Computed values

r2SCAN+U gives MnScIrO$_{6}$ in P$\bar{3}$1c, #163 (at 300 kelvin) a cubic anharmonic force as a percentage of the harmonic force at classical thermal displacements of 15, a four-phonon share of heat-carrying phonon scattering in per cent of 3 and a percentage contribution of tunneling to thermal conductivity of 7. r2SCAN gives Pt5Zn in Cmmm an elastic constant C$_{44}$ of 103 GPa, an elastic constant C$_{55}$ of 99.3 GPa and an elastic constant C$_{66}$ of 78.3 GPa. r2SCAN+rVV10 predicts that Sb(0001) on a Li$_{2}$SiO$_{3}$(100) (lithium metasilicate type) substrate (remark: this method failed a lab check: a work of adhesion's change between two substrates) has a work of interfacial separation per unit area of 0.24 J/m2, a work of adhesion (lesser of the work of separation and twice the metal surface energy) of 0.24 J/m2 and a θ$_{c}$ of 101 degrees. r2SCAN+rVV10 gives La$_{8}$BiSb$_{5}$ in I$\bar{4}$, #82 an elastic constant C$_{11}$ of 105 GPa, an elastic constant C$_{12}$ of 26.7 GPa, an elastic constant C$_{13}$ of 27.5 GPa, an elastic constant C$_{33}$ of 106 GPa, an elastic constant C$_{44}$ of 24.1 GPa and an elastic constant C$_{66}$ of 23.5 GPa. r2SCAN predicts that Ca$_{3}$Pd$_{8}$Cu in R3m, #160 has a real permittivity ε′ at 633 nm of -7.2 and a dielectric loss factor ε″ at 633 nm wavelength of 15. r2SCAN predicts that Sr2AgBiO6 in P21/c (at 300 K) has a median phonon mean free path for heat conduction of 39 nm, a median phonon group velocity (heat-carrying modes) of 2.3 km/s and a median phonon lifetime (heat-carrying modes) of 14 ps. r2SCAN+rVV10 gives Mg$_{2}$AuGaSe$_{4}$ in I$\bar{4}$2m, #121 a first-order pressure coefficient of the electronic gap of 67.3 meV/GPa, a calculated volumetric deformation potential of the energy gap of -3.95 eV, a calculated slope of the minimum direct gap vs. ln(V/V$_{0}$) of -3.95 eV and a bulk modulus of 58.7 GPa. HSE06 gives Sr$_{2}$MgSnO$_{5}$ in Cmc2$_{1}$, #36 a calculated direct gap E$_{g}$^dir of 3.95 eV, a calculated band gap with SOC of 3.79 eV and a calculated direct band gap with SOC of 3.93 eV. r2SCAN gives ScCo6Ge4 in P-6m2 a ⟨q$_{Bader}$⟩(Sc) of 1.62 e, a ⟨q$_{Bader}$⟩(Co) of -0.12 e and a ⟨q$_{Bader}$⟩(Ge) of -0.23 e. r2SCAN + SOC predicts that electrons in SrLaAlS4 in P21/m has a (S²σ/τ)_max at room temperature of 3.4 ×10¹⁰ W/(m K² s), a (S²σ/τ)_max at T = 600 K of 9.2 ×10¹⁰ W/(m K² s) and a (S²σ/τ)_max at T = 900 K of 16 ×10¹⁰ W/(m K² s). r2SCAN predicts that LaBi$_{2}$O$_{4}$F in P4/mmm, #123 has a ΔE$_{hull}$ of 89 meV per atom, a cohesive energy E$_{c}$ of 4.86 eV/atom, a mass per unit volume of 7.99 g/cm^3 and an E$_{form}$ (SOC) of -2.163 eV/atom. PBEsol gives PdRuF6 in P-3 an electronic DOS in a window of about ±0.4 eV centered on the Fermi energy of 0.563 states/eV per atom, a spin polarisation near the Fermi level of -34.22 % and a maximum atom-resolved spin moment of 0.949 μ_B. r2SCAN predicts that SrLaAlHfO$_{6}$ in R3, #146 has a calculated band gap of 4.86 eV. r2SCAN predicts that SrBPO$_{5}$ in P3$_{1}$21, #152 (remark: signs depend on the cell's orientation) has an ionic Pockels tensor component r$_{41}$^ion of -0.28 pm/V and an ionic Pockels tensor component r$_{11}$^ion of 0.19 pm/V. r2SCAN+rVV10 predicts that SiAs$_{4}$Te$_{7}$ in P$\bar{3}$m1, #164 has an in-plane (ab) hole effective mass of 0.24 m_e and a hole effective mass along c of 0.21 m_e. r2SCAN+rVV10 predicts that a film of tetragonal ZnGa$_{2}$Se$_{4}$(100) on cubic Ge(100) has an interface separation energy of 1.02 J/m2, a shortest nearest-neighbor distance across the interface of 2.38 Å and an interface dipole barrier of 1.06 eV. r2SCAN+rVV10 gives C$_{16}$H$_{16}$N$_{4}$OS in P$\bar{1}$, #2 a ⟨q$_{Bader}$⟩(C) of 0.23 e, a ⟨q$_{Bader}$⟩(H) of 0.12 e, a ⟨q$_{Bader}$⟩(O) of -1.17 e, a ⟨q$_{Bader}$⟩(N) of -1.05 e and a ⟨q$_{Bader}$⟩(S) of -0.06 e. r2SCAN+rVV10 gives ErW(CN)8·4H2O in P4/nmm (remark: 4f levels left out) an exfoliation energy normalised by in-plane area of 44.2 meV Å⁻², an E$_{exfoliation}$ of 79 meV per atom, an exfoliation energy E$_{exf}$ with the layer frozen at its bulk geometry of 84.0 meV Å⁻² and an IE (monolayer) of 6.87 eV. PBEsol predicts that a neutral Ti vacancy in TiRuSi in Pnma (24-atom cell, from the pure elements) has an E$_{form}$ of 4.05 eV. r2SCAN+U+rVV10 gives NiPd$_{2}$I$_{6}$ in C2/m, #12 a mean Ni Bader volume of 12.6 Å^3, a mean Pd Bader volume of 20.8 Å^3 and a mean I Bader volume of 39.7 Å^3. r2SCAN + SOC predicts that electrons in BaLaAuTe2S in Cmcm (remark: The undoped crystal's own electrons and holes change the coefficient by 10 μV/K or more up to 10¹⁸ per cm³ at 900 K, and the second set's often at heavier doping and lower temperature too. Those values hang on the gap, and on giving electrons and holes the same relaxation time. r2SCAN usually makes a gap too narrow) has a Seebeck coefficient S at T = 900 K and doping concentration 1e+18 cm⁻³ of -602 μV/K, a Seebeck coefficient S at T = 900 K and doping concentration 1e+19 cm⁻³ of -425 μV/K, a Seebeck coefficient S at T = 900 K and doping concentration 1e+20 cm⁻³ of -238 μV/K and a Seebeck coefficient S at T = 900 K and doping concentration 1e+21 cm⁻³ of -88 μV/K. r2SCAN predicts that CaSnWO$_{6}$ in P$\bar{3}$1c, #163 (at 300 kelvin) has a phonon frequency at which cumulative κ$_{lat}$ reaches 50% of the total of 55 1/cm and a phonon frequency at which cumulative κ$_{lat}$ reaches 90% of the total of 175 1/cm. PBEsol predicts that Y$_{4}$InZn in P4/mmm, #123 has a C33 of 73.44 GPa, a C44 of 48.77 GPa, a ν$_{H}$ of 0.262, a speed of sound (longitudinal, polycrystalline) of 4.091 km/s, a polycrystalline transverse sound velocity of 2.322 km/s and a θ$_{D}$ from the mean sound velocity of 258.1 K. HSE06 gives Y2Si2O7 in P21/m a calculated band gap of 7.07 eV.